Computed values

Within PET-OMat-S (machine-learned potential), MnCuPt8Pd6 (Cmmm) is found to have a cell volume V (32 atoms) of 481.8 Å³.
Zr₂Ge (No. 140) was studied in DFT-PBEsol, where its volume of the conventional unit cell equals 233.4 Å³ and its number of atoms in the cell equals 12.
Tl₂CeCu₂Se₄ (No. 12) was studied in DFT-r2SCAN, where its conventional cell volume equals 457.4 Å³, its number of formula units Z equals 2 and its volume per atom equals 25.41 Å³.
Within PBE+U, Ni₂Ga₄O₉ (No. 55) is found to have a conventional cell volume (30 atoms) of 395.7 Å³ and a volume per atom of 13.19 Å³.
Within r2SCAN+rVV10, BaPtH4 (I4/mcm) is found to have a cell volume V (24 atoms) of 333.6 Å³ and a volume per atom of 13.90 Å³.
Within DFT (LDA), Ru₂B₃ (No. 194) is found to have a cell volume V of 90.45 Å³, a number of formula units Z of 2 and a volume per atom of 9.045 Å³.
pseudowollastonite-type BaGeO₃ was studied in r2SCANh, where its conventional cell volume equals 1092 Å³ and its number of atoms in the cell equals 60.
Rb₂NaCoH₆ (No. 164) was studied in DFT (LDA), where its conventional cell volume (Z = 1) equals 153.7 Å³.
Within DFT-PBEsol, ordered HgS₀.₅Se₀.₅ (No. 8) is found to have a volume of the conventional unit cell (16 atoms) of 435.9 Å³.
K₂MgPbTe₄ (No. 121) was studied in WC, where its unit cell volume equals 528.6 Å³ and its number of atoms in the cell equals 16.
Within DFT-PBEsol, W2Mo2Co (Cm) is found to have a unit cell volume (Z = 2) of 146.5 Å³.
Within PET-MAD-S 1.6+D3(BJ) (machine-learned potential), MgZn₂HgSe₄ (No. 82) is found to have a unit cell volume (16 atoms) of 396.3 Å³.
SrCuPF (No. 129) was studied in DFT-HSE06, where its unit-cell volume equals 138.4 Å³ and its number of atoms in the cell equals 8.
Within PET-MAD-S 1.6 (machine-learned potential), Pb₄SnTe₅ (No. 139) is found to have a unit cell volume of 692.4 Å³ and a number of formula units Z of 2.
Within DFT-HSE06, EuAuZn2Ge (Fmm2) is found to have a volume of the unit cell of 411.5 Å³ and a number of atoms in the cell of 20.
Within TM, cubic Laves phase TiCo₂ is found to have a unit cell volume of 284.7 Å³, a number of atoms in the cell of 24 and a volume per atom of 11.86 Å³.